First-principles data

Q: What does r²SCAN give for Sb substituting for Ag in PtAg₃ (No. 221) (1 of 24 replaced)?
A: The average distance from the dopant site to its 12 nearest neighbors is 2.892 angstrom and the atomic volume change ΔΩ/Ω0 is 0.779 %.